First-principles data

compound	symmetry	functional	remark	B/G ratio	longitudinal sound velocity [km s⁻¹]	shear wave velocity [km s⁻¹]	average speed of sound [km s⁻¹]	Debye temp. [K]	minimum lattice thermal conductivity κ_min [W/(m·K)]
Ga2S3	I41md	r²SCAN+rVV10	-	1.60	4.42	2.58	2.86	296	0.64
Cs2Pd3Se4	Fmmm, no. 69	r²SCAN+rVV10	-	2.28	2.63	1.38	1.54	151	0.32
Fe7Hf3Mn2	R-3m, no. 166	DFT-r2SCAN	metallic, and in good metals electrons carry most of the heat	1.65	4.86	2.82	3.13	385	1.0
AuNdSb	P6_3/mmc, no. 194	DFT-r2SCAN	metallic, and in good metals electrons carry most of the heat	1.98	3.58	1.97	2.19	221	0.48